DFT (r2SCAN) gives V4GeC2S (P-6m2) an unscreened plasma frequency of 4.03 eV, a r.m.s. Fermi speed of 3.27 ×10⁵ m/s, an interconnect figure of merit ρλ of 11.0 ×10⁻¹⁶ Ω m², a lowest Drude plasma frequency of 3.45 eV, a maximum plasma energy ħω_p of 4.29 eV and a resistivity scaling figure of merit ρλ for the best axis of 9.64 ×10⁻¹⁶ Ω m².